{"compound": "Ag2ClF2", "space_group": "Fddd", "method": "GGA-PBEsol", "calculated band gap E_g [eV]": 0.0}
{"compound": "Nb2CN", "space_group": "P-3m1, trigonal", "system": "+0.75% biaxial strain in the (10-10) plane", "method": "rev-vdW-DF2", "calculated band gap E_g [eV]": 0.0}